Computed values

According to r²SCAN+U, Fe2GeO5 [P-1] has a nearest neighbours (Ge–O) of 1.75 Å and a nearest neighbours (Fe–O) of 1.94 Å.
According to DFT-r2SCAN, Ge2La4SSe [P2/m] has a lattice constant a of 7.548 Å, a lattice constant b of 4.366 Å, a lattice constant c of 7.570 Å, a density of 5.733 g/cm³ and a mean distance to the nearest neighbour of 3.066 Å.
At the DFT-r2SCAN level, CrRh3S4 [P-43m] shows a colour CIELAB (L*) of 78, a colour CIELAB (a*) of -3, a colour CIELAB (b*) of 6 and a colour CIELAB (C*) of 7.
At the r²SCAN+U level, Cr5La5O14 [C2/c] shows a theoretical band gap of 1.86 eV.
At the r²SCAN+rVV10 level, PbSe(100) (Fm-3m) with a NbC(100) (Fm-3m) overlayer shows a shortest distance across of 2.92 Å.
At the r²SCAN + spin-orbit coupling level, holes in O8SiZr3 [I-42m] shows a Seebeck coefficient at 900 K (doping 1e+18 per cm³) of 854 μV/K, a Seebeck coefficient at 900 K (doping 1e+19 per cm³) of 656 μV/K, a Seebeck coefficient at 900 K (doping 1e+20 per cm³) of 458 μV/K and a Seebeck coefficient at 900 K (doping 1e+21 per cm³) of 260 μV/K.
According to DFT-r2SCAN, TiMn2P12 [C2/c] has a shear modulus of 109 GPa, a Young's modulus of 255 GPa, a Poisson ratio of 0.17, a density of 3.93 g/cm³, a hydrostatic bulk modulus of 127 GPa and a universal anisotropy index of 0.16.
According to DFT-r2SCAN, Cd3F12NaRb4 [Im-3m] has a mean Bader charge (Rb) of 0.91 e, a mean Bader charge (Na) of 0.90 e, a mean Bader charge (Cd) of 1.55 e and a mean Bader charge (F) of -0.77 e.
At the r²SCAN + spin-orbit coupling level, ZrSeS [P3m1] (remark: The undoped crystal's own electrons and holes change the coefficient by 10 μV/K or more up to 10¹⁹ per cm³ at 900 K, and the second set's often at heavier doping and lower temperature too. Those values hang on the gap, and on giving electrons and holes the same relaxation time. r2SCAN usually makes a gap too narrow. HSE06 gives these bands a gap of 1.19 eV) shows a undoped Seebeck coefficient with scattering by density of states (600 K) of 411 μV/K and a undoped Seebeck coefficient with scattering by density of states (900 K) of 259 μV/K.
According to r²SCAN with HSE06 band edges, the O vacancy in silver indium tungstate [P2/c] (4g (0.15, 0.13, 0.62)) has a unpaired electrons (charge +2) of 0.00, a unpaired electrons (charge +1) of 1, a unpaired electrons (charge 0) of 0.00 and a unpaired electrons (charge -1) of 1.
According to DFT-r2SCAN, AgF5Sc [Immm] has a distance to the next valence band of its spin of 0.25 eV.
According to rSCAN, Zr4GeCdC2 [P-6m2] (remark: doubtful: it includes the strain energy of another functional's geometry) has a formation energy of -0.82 eV per atom.
At the DFT-r2SCAN level, the (103) surface plane of CeFe2Si2 [I4/mmm] shows a surface energy of 1.45 J/m².
At the DFT-r2SCAN level, Ga2PtRhSr [P4/nmm] shows a states at Fermi level with spin-orbit coupling of 0.37 per eV per atom.
According to DFT-r2SCAN, LiP6Zr5 [C2/m] has a mean interband ε2 from 800 to 2500 nm of 16.
According to DFT-r2SCAN, CdO6PuRb2 [Fm-3m] has a sizes of spin moments (with spin-orbit coupling, Pu) of 1.12 μB and a net spin moment (with spin-orbit coupling) of 1.75 μB per formula unit.
According to DFT-r2SCAN, AuRh2Zn3Zr3 [P-62m] has a field gradient Vzz (Zn) of 2.90 ×10²¹ V/m², a field gradient's asymmetry (Zn) of 0.75, a quadrupole coupling size (Zn) of 8.54 MHz and a highest NQR line (Zn) of 2.36 MHz.
At the DFT-HSE06 level, AgHfF7 [P21] shows a net magnetic moment of 0.00 μB per atom.
According to mBJ, Ba2PtSe [R-3m] (remark: doubtful) has a hole mass (harmonic mean over directions) of 0.452 m_e.
At the DFT-r2SCAN level, the complex formed by a C-for-O substitution and a Zr-for-Ga substitution in monoclinic gallium oxide shows a transition level above valence band (+1/-1) of 2.37 eV.
At the DFT-HSE06 level, interstitial Zn in ZnSn2O5 [Cmcm] (remark: further charges may be stable) shows a transition level above valence band (+2/+1) of 2.65 eV, a transition level below conduction band (+2/+1) of 0.09 eV, a transition level above valence band (+1/0) of 2.72 eV and a transition level below conduction band (+1/0) of 0.02 eV.
According to r²SCAN+rVV10, amorphous C53B47 at 2.710 g/cm³ (remark: a learned potential made the glass) has a pressure of 8.6 GPa.
According to r²SCAN+rVV10, KYCu2Sb2 [P-3m1] has a volume of 25.1 Å³ per atom.
According to DFT-r2SCAN, O19Ru4Sr7 [C2/m] has a vibrational free energy (50 K) of 57 meV/atom, a vibrational free energy (100 K) of 54 meV/atom, a vibrational free energy (200 K) of 42 meV/atom, a vibrational free energy (298 K) of 22 meV/atom, a vibrational free energy (600 K) of -78 meV/atom and a vibrational free energy (1000 K) of -268 meV/atom.
As measured, NpTe (Fm-3m) has a = 6.198 Å (NaCl type). According to DFT-PBEsol, neptunium monotelluride [Fm-3m] has a lattice constant a of 6.103 Å, a density of 10.66 g/cm³ and a mean distance to the nearest neighbour of 3.051 Å.
According to DFT-r2SCAN, the (110) surface plane of Al8Mn4Pr [I4/mmm] (top layer half a plane of PrMn2, then 2 Al) has a surface energy of 1.70 J/m².
According to r²SCAN shifted to the HSE06 gap, Cs2HfO3 [Cmcm] has a refractive index at long wavelengths of 1.82, an electronic permittivity of 3.30, a refractive index at 589 nm of 1.84, a birefringence at long wavelengths of 0.044, a birefringence at 589 nm of 0.045 and a Abbe number of 44.
At the DFT-r2SCAN level, EuInPd [P-62m] shows a plasma frequency of 2.11 eV, a rms Fermi velocity of 2.35 ×10⁵ m/s, a resistivity times mean free path of 30.2 ×10⁻¹⁶ Ω m², a lowest plasma frequency of 2.00 eV, a highest plasma frequency of 2.30 eV and a resistivity times mean free path along best axis of 25.9 ×10⁻¹⁶ Ω m².
At the DFT-r2SCAN level, Mn2RuPt9 [P4/mmm] shows a states at Fermi level with spin-orbit coupling of 0.71 per eV per atom and a cohesive energy with spin-orbit coupling of 5.22 eV/atom.
According to OFR2, ordered Rb2Al2.5In0.5 [Imm2] (biaxially strained by +2% in the (001) plane, cell otherwise fixed) has a theoretical band gap of 0.15 eV.
According to DFT-r2SCAN, LuRh/a-Al2O3 (remark: a learned potential made the glass) has a work function of the parted electrode of 3.040 eV and a unrelaxed work of separation of 2.951 J/m².
According to r²SCAN0, Al2O6W [P6/mcc] has a theoretical least direct gap of 6.72 eV, a density of 4.39 g/cm³ and an energy above competing phases of 205 meV/atom.